DFT results

1. Sc₂Al in No. 194, (112̄0) face, film 7.3 angstroms in thickness: DFT (PBE) work function φ 3.80 eV
2. Nb in Im-3m, (321) surface: DFT (r2SCAN) work function φ 4.08 eV; vs observed: Nb (Im-3m): work function = 3.95 eV (zero-temperature intercept of linear fit in T)
3. W2Mo in I4/mmm, (001) surface, 4.7 Å film: BLYP work function φ 3.34 eV
4. WCr₂Si₆ in No. 21, (001) face, film 19.2 angstroms in thickness: DFT-LDA (remark: doubtful) work function φ 4.50 eV